{"compound": "rhombohedral barium palladium tin arsenide Ba₂Pd₆SnAs", "space_group": "R3̄m, rhombohedral", "method": "r²SCAN", "mean Bader basin volume V_Bader of Ba [Å^3]": 27.8, "mean Bader basin volume V_Bader of Pd [Å^3]": 22.3, "mean Bader basin volume V_Bader of Sn [Å^3]": 21.9, "mean Bader basin volume V_Bader of As [Å^3]": 18.4}
{"compound": "monoclinic Y-Sc compound YSc", "space_group": "C2/m, monoclinic", "method": "r²SCAN", "mean Bader basin volume V_Bader of Y [Å^3]": 26.6, "mean Bader basin volume V_Bader of Sc [Å^3]": 28.6}